Formula	Space group	Theory	Result
monoclinic Ba9Sr40Zn26	No. 10	r²SCAN	unit cell volume (75 atoms) 3138 Å³
anatase-type zirconium oxide	-	PBE	unit cell volume 174.7 Å³; number of formula units Z 4
orthorhombic Ca3LaSi4	No. 25	r²SCAN	unit-cell volume (Z = 1) 193.5 Å³; volume per atom 24.19 Å³
AuInTe2	P-4m2	r²SCAN	conventional cell volume 133.5 Å³; number of formula units Z 1; volume per atom 33.37 Å³